First-principles data

According to PET-OMat-S (machine-learned potential), Sc2Ru2Al (Immm) has a unit cell volume of 178.1 Å³, a number of atoms in the cell of 10 and a volume per atom of 17.81 Å³.

According to DFT (r2SCAN), beta-HfB2O5 has a unit-cell volume (32 atoms) of 271.7 Å³.